orthorhombic NiCu3Se2S2 in Cmm2 was studied in optB88-vdW, where its unit cell volume equals 306.0 Å³ and its number of formula units Z equals 2. Within revPBE+D3(BJ), wurtzite ZnSe in P63mc is found to have a unit cell volume of 89.70 Å³ and a number of atoms in the cell of 4. Within r2SCAN+rVV10, monoclinic C2BiO3 in C2/m is found to have a unit cell volume (24 atoms) of 324.9 Å³. tetragonal CuAuMn in I4mm was studied in PBEsol, where its unit cell volume (Z = 2) equals 84.51 Å³ and its volume per atom equals 14.09 Å³. monoclinic AlAgP2Se6 in C2 was studied in HSEsol, where its unit cell volume equals 475.2 Å³, its number of formula units Z equals 2 and its volume per atom equals 23.76 Å³. Within vdW-DF-cx, monoclinic Rh8IrRuV2 in C2/m is found to have a unit cell volume (24 atoms) of 325.2 Å³. Within r2SCAN, monoclinic Nd2O4 in C2/m is found to have a unit cell volume of 174.8 Å³ and a number of atoms in the cell of 12. ScB4As5 in I-4 was studied in GFN1-xTB (tight binding), where its unit cell volume equals 269.9 Å³, its number of atoms in the cell equals 20 and its volume per atom equals 13.49 Å³. Within HSE06+D3, monoclinic Ga3AlIn2Te5Se in Cm is found to have a unit cell volume of 757.3 Å³, a number of formula units Z of 2 and a volume per atom of 31.55 Å³. triclinic RuAgH2Cl8 in P-1 was studied in r2SCAN+rVV10, where its unit cell volume equals 264.1 Å³ and its number of atoms in the cell equals 12. Within r2SCAN, CoSbTe in Pmn21 is found to have a unit cell volume (Z = 2) of 125.5 Å³. Within r2SCAN, orthorhombic ZnCa2P2 in Pmmn is found to have a unit cell volume (Z = 2) of 219.6 Å³. Within rev-vdW-DF2, cubic perovskite MnLaO3 is found to have a unit cell volume (5 atoms) of 57.77 Å³ and a volume per atom of 11.55 Å³. Within r2SCAN, orthorhombic HfSc3LaGeN3 in Cmcm is found to have a unit cell volume of 589.7 Å³, a number of formula units Z of 4 and a volume per atom of 16.38 Å³. Ta8C6N3 in P-31m was studied in r2SCAN, where its unit cell volume (34 atoms) equals 387.3 Å³. Within PBEsol+D3, tetragonal Al2GaInSb4 in P-4m2 is found to have a unit cell volume (8 atoms) of 237.4 Å³ and a volume per atom of 29.68 Å³. Within r2SCAN+D3(BJ), monoclinic P2S3O2 in C2/c is found to have a unit cell volume (28 atoms) of 527.0 Å³. CaHfN2 in R-3m was studied in PBEsol, where its unit cell volume (hexagonal axes, Z = 3) equals 188.0 Å³. Within r2SCAN+rVV10, monoclinic DySb3Se6 in P21/m is found to have a unit cell volume (20 atoms) of 537.0 Å³ and a volume per atom of 26.85 Å³. Within B3LYP, monoclinic V4Ba2Te3O18 in C2/c (remark: it relaxed far from the starting structure) is found to have a unit cell volume (108 atoms) of 1817 Å³ and a volume per atom of 16.82 Å³. Within r2SCAN+D3, cubic Mg2Si is found to have a unit cell volume of 249.8 Å³, a number of atoms in the cell of 12 and a volume per atom of 20.82 Å³. Within optB88-vdW, TiHfGe2Si2 in C2 is found to have a unit cell volume of 199.6 Å³ and a number of formula units Z of 2. Within SevenNet-l3i5 (machine-learned potential), monoclinic Sc3Se2S2 in C2/m is found to have a unit cell volume (Z = 2) of 302.4 Å³ and a volume per atom of 21.60 Å³. rhombohedral Ru2BiTiO6 in R3 was studied in PET-OMat-S (machine-learned potential), where its unit cell volume (hexagonal axes) equals 360.8 Å³, its number of formula units Z equals 3 and its volume per atom equals 12.03 Å³. monoclinic OsCuNaO5 in C2/c was studied in r2SCAN, where its unit cell volume (32 atoms) equals 399.4 Å³. Within r2SCAN, rhombohedral CrZr2N in R-3m is found to have a unit cell volume (hexagonal axes) of 201.8 Å³ and a number of formula units Z of 3. Within r2SCAN, orthorhombic ZnCaSrP2 in Cmc21 is found to have a unit cell volume (Z = 4) of 467.3 Å³ and a volume per atom of 23.36 Å³. monoclinic ThLaB2N2 in C2/m was studied in r2SCAN, where its unit cell volume equals 331.2 Å³ and its number of atoms in the cell equals 24. Within r2SCAN, SrAgBi in Cmc21 is found to have a unit cell volume (Z = 4) of 362.4 Å³. tetragonal AgPdHf4 in P4/mmm was studied in r2SCAN+rVV10, where its unit cell volume (6 atoms) equals 117.7 Å³. Within r2SCAN, orthorhombic Y3NS3 in Pnma is found to have a unit cell volume (28 atoms) of 589.1 Å³. monoclinic NbTiBi3O9 in P21 was studied in r2SCAN+rVV10, where its unit cell volume (Z = 2) equals 365.1 Å³.